{"compound": "farringtonite Mg3(PO4)2", "space_group": "P21/c", "method": "r2SCAN+D4", "cell volume V [Å³]": 312.8, "number of formula units Z": 2}